TaWN2 (#156)
functional: PET-OMAD-S (machine-learned potential)
volume of the conventional unit cell (8 atoms): 97.66 Å³

HfFe5 (#10)
functional: HSE06 hybrid DFT
volume of the conventional unit cell (6 atoms): 85.20 Å³

MgCd2HgS4 (P3m1)
functional: PET-OMat-S (machine-learned potential)
volume of the conventional unit cell: 204.7 Å³
number of atoms in the cell: 8
volume per atom: 25.59 Å³

SrRuSi2 (P21/m)
functional: DFT (PBEsol)
volume of the conventional unit cell (Z = 2): 151.0 Å³

ZnAl2Se4 (I-42m)
functional: PBEsol+U
volume of the conventional unit cell: 326.5 Å³
number of atoms in the cell: 14

CsPbI2Br (Pnma)
functional: revTPSS
volume of the conventional unit cell (Z = 4): 927.2 Å³

ScAgW2O8 (#119)
functional: PET-MAD-S 1.6 (machine-learned potential)
volume of the conventional unit cell: 331.0 Å³
number of atoms in the cell: 24
volume per atom: 13.79 Å³

CoCuAl5 (#8)
functional: r2SCAN meta-GGA
volume of the conventional unit cell: 197.7 Å³
number of formula units Z: 2

Hf2ZrS4Se2 (#8)
functional: SevenNet-0+D3(BJ) (machine-learned potential)
volume of the conventional unit cell: 401.9 Å³
number of formula units Z: 2

BaCoPd4 (P-6m2)
functional: DFT (PBEsol)
volume of the conventional unit cell: 109.0 Å³
number of formula units Z: 1
volume per atom: 18.16 Å³

C17H13NO (#2)
functional: r2SCAN+rVV10
volume of the conventional unit cell (64 atoms): 589.4 Å³
volume per atom: 9.210 Å³

Sn2BiSbS5 (#36)
functional: PET-OMat-S (machine-learned potential)
volume of the conventional unit cell (Z = 4): 988.0 Å³